Simulation summary

Q: What does PBEsol give for ScRhAu4 [C2/m]?
A: The conventional cell volume (12 atoms) is 198.8 Å³.

Q: What does vdW-DF3-opt1 give for IrSF [R3m]?
A: The conventional cell volume (hexagonal axes) is 142.1 Å³, the number of atoms in the cell is 9 and the volume per atom is 15.79 Å³.

Q: What does PBEsol give for monoclinic Cs$_2$TlAs [P2$_1$/m, #11]?
A: The conventional cell volume is 317.1 Å³ and the number of formula units Z is 2.

Q: What does MACE-MPA-0 (machine-learned potential) give for orthorhombic dihafnium nitride [Pnnm, #58]?
A: The conventional cell volume (6 atoms) is 92.60 Å³.

Q: What does r²SCAN give for Ca4HfAs4 [P-43n]?
A: The conventional cell volume (72 atoms) is 1974 Å³ and the volume per atom is 27.42 Å³.

Q: What does MACE-MPA-0 (machine-learned potential) give for FeWSi2 [Amm2]?
A: The conventional cell volume is 104.0 Å³, the number of atoms in the cell is 8 and the volume per atom is 13.00 Å³.

Task: estimate the vdW-DF-C09 result for cubic fluorite tin(IV) oxide.
Answer: conventional cell volume (12 atoms) 135.7 Å³

Task: estimate the PET-MAD-S 1.6 (machine-learned potential) result for cubic Mg$_4$SiGeO$_8$ [F$\bar{4}$3m, #216].
Answer: conventional cell volume 543.0 Å³ and number of formula units Z 4